Simulation summary

Calculations on half-Heusler TiFeTe with GGA-PBEsol (remark: without LO-TO splitting) yield a maximum zone-center phonon frequency (no LO-TO splitting) of 272 1/cm.
With r2SCAN+D3(BJ), we obtain for InSbTe3 in R3m (+3% shear strain between [1-100] and [0001]) (remark: without LO-TO splitting) a maximum zone-center phonon frequency (no LO-TO splitting) of 170 1/cm.